Computed values

We ran DFT-PBEsol on tetragonal Ba2LiAg3Sn4 in P-4m2, #115 and found that its volume per atom is 25.7 Å^3/atom.

When rhombohedral ordered In0.25Al0.75P0.5As0.5 in R3m, #160 is calculated with GFN1-xTB (tight binding), the volume per atom is 22.7 Å^3/atom.

When cubic CuZnFe4O8 in F-43m, #216 is calculated with r²SCAN+U, the volume per atom is 10.7 Å^3/atom.

We ran PET-OMat-S (machine-learned potential) on CoCu in Pmma (at 20 GPa) and found that its volume per atom is 10.4 Å^3/atom.

When MgTi2Pt4Zn in R-3m is calculated with DFT-r2SCAN, the volume per atom is 15.3 Å^3/atom.

When orthorhombic LaPd3Al5 in Cmcm, #63 is calculated with DFT-r2SCAN, the volume per atom is 18.5 Å^3/atom.

When cubic TaGaF6 in Fm-3m, #225 is calculated with DFT-PBEsol, the volume per atom is 22.6 Å^3/atom.

When W2C in P-31m is calculated with DFT (LDA), the volume per atom is 12.1 Å^3/atom.